Task: estimate the r2SCAN+rVV10 result for Cs2PdI6 (I4/mmm).
Answer: density ρ 5.16 g cm⁻³, energy above the lowest-energy combination of other phases 17 meV/atom and cohesive energy of the solid 2.54 eV/atom

Q: What does DFT-r2SCAN give for AgSbO3 (Im-3)?
A: The density ρ is 7.70 g cm⁻³, the energy above the lowest-energy combination of other phases is 104 meV/atom, the cohesive energy of the solid is 3.83 eV/atom and the N(E_F) is 0.14 per eV per atom.

Task: estimate the DFT-PBEsol result for HfRuPdSi₂ (I4̄m2).
Answer: density ρ 9.724 g cm⁻³, average nearest-neighbor distance ⟨d_NN⟩ 2.454 Å, lattice parameter along the a axis 3.901 Å, unit-cell edge length c 9.925 Å and average distance from the Pd site to its 4 nearest neighbors 2.368 Å

Task: estimate the DFT-r2SCAN result for Nb₂Co₇ (Fmmm).
Answer: density ρ 9.03 g cm⁻³, energy above the lowest-energy combination of other phases 11 meV/atom, cohesive energy of the solid 5.15 eV/atom and N(E_F) 1.00 per eV per atom

Q: What does r2SCAN+rVV10 give for SrFeSi (P4/nmm)?
A: The density ρ is 4.42 g cm⁻³, the energy above the lowest-energy combination of other phases is 123 meV/atom, the cohesive energy of the solid is 4.16 eV/atom and the N(E_F) is 0.13 per eV per atom.

Task: estimate the DFT-r2SCAN result for Sc2Ni2Sn (P4/mbm).
Answer: density ρ 6.43 g cm⁻³, energy above the lowest-energy combination of other phases 8 meV/atom, cohesive energy of the solid 4.72 eV/atom and N(E_F) 0.69 per eV per atom

Q: What does DFT-r2SCAN give for CeNi9Si4 (I4/mcm)?
A: The density ρ is 7.62 g cm⁻³, the cohesive energy of the solid is 5.18 eV/atom and the N(E_F) is 0.86 per eV per atom.

Q: What does DFT-PBEsol give for Rb6Te2Se (Immm)?
A: The density ρ is 3.307 g cm⁻³, the average nearest-neighbor distance ⟨d_NN⟩ is 3.517 Å, the lattice parameter along the a axis is 5.853 Å, the length of lattice vector b is 8.292 Å, the unit-cell edge length c is 17.53 Å and the average distance from Se to its 8 nearest neighbors is 3.498 Å.

Q: What does DFT-r2SCAN give for RbLaSi(CN₂)₄ (I4̄)?
A: The density ρ is 2.75 g cm⁻³, the energy above the lowest-energy combination of other phases is 23 meV/atom and the cohesive energy of the solid is 5.82 eV/atom.

Task: estimate the DFT-r2SCAN result for Rb₂Ba₂GaBi₃ (Pm).
Answer: density ρ 5.40 g cm⁻³, energy above the lowest-energy combination of other phases 62 meV/atom, cohesive energy of the solid 2.61 eV/atom and N(E_F) 0.04 per eV per atom

Q: What does DFT-r2SCAN give for AgMn2GaS4 (Pmn21)?
A: The density ρ is 4.01 g cm⁻³, the energy above the lowest-energy combination of other phases is -1 meV/atom and the cohesive energy of the solid is 3.88 eV/atom.

Q: What does DFT-r2SCAN give for ScNiAl₄Si₂ (R3̄m)?
A: The density ρ is 3.24 g cm⁻³, the cohesive energy of the solid is 4.48 eV/atom and the N(E_F) is 0.21 per eV per atom.